| crystal | symmetry | theory | result |
|---|---|---|---|
| tetragonal LaRhGe₂Si | I4mm | DFT-r2SCAN | La-site V_zz 3.11 ×10²¹ V/m²; asymmetry parameter η of the La EFG tensor 0.00; magnitude of the La quadrupole coupling constant 15.5 MHz; highest zero-field quadrupole resonance frequency of the La nuclei 3.32 MHz; Rh-site V_zz -3.95 ×10²¹ V/m²; asymmetry parameter η of the Rh EFG tensor 0.00 |
| tetragonal ScZr₂Zn | I4/mmm | DFT-r2SCAN | Im ε_inter at ħω = 3 eV 13; Im ε_inter at ħω = 5 eV 7.2 |
| hexagonal CaRh₃Zn₂ | P6/mmm | DFT-r2SCAN | Rh–Zn nearest-neighbor distance 2.53 Å; Ca–Zn nearest-neighbor distance 3.12 Å |
| tetragonal Y₂HfGe₂ | P4/mbm | DFT-r2SCAN | Fermi-level DOS including spin-orbit effects 0.62 per eV per atom |
| monoclinic C₅H₅AgN₂O₂ | P2₁/c | r2SCAN+rVV10 | elastic constant C11 107 GPa; elastic constant C12 25.7 GPa; elastic constant C13 33.9 GPa; elastic constant C22 25.4 GPa; elastic constant C23 25.0 GPa; elastic constant C33 47.0 GPa |
| tetragonal Cs₂AuCl₅ | I4mm | r2SCAN+rVV10 | basal-plane hole effective mass 3.8 m_0; m*_h,∥c 1.3 m_0 |
| hexagonal AcRh₃Sn₂ | P6/mmm | DFT-r2SCAN | theoretical E_g (with SOC) 0.00 eV |
| rutile-type tungsten dioxide | - | WC | theoretical band gap 0.00 eV |